With MACE-MPA-0 (machine-learned potential), we obtain for NbV2BC2 (P3m1, trigonal) a conventional cell volume (6 atoms) of 60.29 Å³.